Calculated properties

When rhombohedral Bi1 Li1 S2 (space group R-3m, No. 166) is calculated with DD-RSH-CAM with spin-orbit coupling, the calculated DD-RSH-CAM minimum direct gap minus fundamental gap is 0.00 eV.
When Ruddlesden-Popper barium orthostannate is calculated with DD-RSH-CAM with spin-orbit coupling, the calculated DD-RSH-CAM minimum direct gap minus fundamental gap is 0.30 eV.
When rhombohedral KIO3 (potassium iodate) (space group R3c, No. 161) is calculated with DD-RSH-CAM with spin-orbit coupling, the calculated DD-RSH-CAM minimum direct gap minus fundamental gap is 0.00 eV.
When monoclinic Ca1 Se3 Zn2 (space group Cc, No. 9) is calculated with DD-RSH-CAM with spin-orbit coupling, the calculated DD-RSH-CAM minimum direct gap minus fundamental gap is 0.00 eV.